DFT results

Crystal; Symmetry; System; Functional; Remark; Calculated band gap [eV]; expt.
YCo₂Ga₂; P4/nmm, tetragonal; (100) surface plane, film thickness 6.0 Å; DFT (r2SCAN); -; 0.0; -
Ag2CuPTe4; I-4; -; HSEsol; -; 0.6; -
Fe₉Al₂Ga; C2/m, monoclinic; chemically ordered, C2/m; HSEsol; -; 0.0; -
Tl2CeBiSe4; P2/m; -; r2SCAN+rVV10; -; 0.2; -
Ge₂SeS₂; Cc, monoclinic; -; DD-RSH-CAM; -; 2.6; -
Ga₂AlAs₃; F222, orthorhombic; -; hybrid DFT (HSE06); -; 0.0; -
defect chalcopyrite HgGa2S4; I-4; -; r2SCAN+rVV10, corrected for spin-orbit coupling; -; 2.0; band gap = 2.79 eV (indirect)
Rb₂LiGaCl₆; P3̄m1, trigonal; -; hybrid DFT (HSE06); -; 4.7; -
Li₂CdSiS₂Se₂; Cc, monoclinic; -0.75% (001) biaxial strain; GLLB-SC; -; 3.6; -
wurtzite MnO; P6₃mc, hexagonal; -; r2SCAN+U; -; 1.1; MnO (Fm-3m): band gap = 3.6 eV (298 K)
MgCdZn₂S₄; I4̄2m, tetragonal; -; hybrid DFT (HSE06); -; 3.2; -
CsDyMgTe3; Cmcm; -; hybrid DFT (HSE06); 4f levels left out; 2.4; -